Computed values

La3TaO7 [#2], electrons by HSE06 with spin–orbit coupling -> Seebeck coefficient at 900 K (doping 1e+18 per cm³) -734 μV/K, Seebeck coefficient at 900 K (doping 1e+19 per cm³) -536 μV/K, Seebeck coefficient at 900 K (doping 1e+20 per cm³) -338 μV/K, Seebeck coefficient at 900 K (doping 1e+21 per cm³) -142 μV/K